Q: What does HSE06 give for LiRaF3 (space group Pm-3m)?
A: The magnetic moment is 0.00 μB/formula unit.

Task: estimate the r²SCAN result for Ac2O7Pd2 (space group Fd-3m, no. 227).
Answer: magnetic moment 0.00 μB/formula unit

Q: What does r²SCAN give for Li5NaSb2 (space group R-3m, no. 166)?
A: The magnetic moment is 0.00 μB/formula unit.

Q: What does r²SCAN+rVV10 give for BiInTe3 (space group P2_1/m, no. 11)?
A: The magnetic moment is 0.00 μB/formula unit.

Task: estimate the LAK result for AlMn2Zn (space group P4/mmm, no. 123) (remark: other calculations of this phase find no net moment).
Answer: magnetic moment 7.52 μB/formula unit

Task: estimate the r²SCAN result for Ba2O3Rb2 (space group C2/m, no. 12).
Answer: magnetic moment 0.00 μB/formula unit

Task: estimate the GGA-PBEsol result for MnNiAl2 (space group P4/mmm).
Answer: magnetic moment 2.09 μB/formula unit

Task: estimate the r²SCAN result for O2Zr3 (space group Pmn2_1, no. 31).
Answer: magnetic moment 0.00 μB/formula unit

Task: estimate the r²SCAN+U result for Cu2MoO4 (space group I4_1/amd, no. 141).
Answer: magnetic moment 0.00 μB/formula unit

Task: estimate the r²SCAN result for HfInN11O7Ti4Zn12 (space group Pc, no. 7).
Answer: magnetic moment 0.00 μB/formula unit

Task: estimate the r²SCAN result for Ta2WRu (space group Fm-3m).
Answer: magnetic moment 0.00 μB/formula unit

Q: What does r²SCAN give for Be3MgN4Si (space group P2_1/m, no. 11)?
A: The magnetic moment is 0.00 μB/formula unit.

Task: estimate the HSE06 result for AsIn4P3 (space group Amm2, no. 38).
Answer: magnetic moment 0.00 μB/formula unit

Task: estimate the r²SCAN result for TiNbHg8 (space group Pm-3m).
Answer: magnetic moment 5.54 μB/formula unit

Q: What does r²SCAN give for Y2MnAsO8 (space group I-4m2) (remark: other calculations of this phase find no net moment)?
A: The magnetic moment is 2.00 μB/formula unit.

Q: What does TM give for AlRhU (space group P-62m, no. 189) (remark: other calculations of this phase find no net moment)?
A: The magnetic moment is 1.97 μB/formula unit.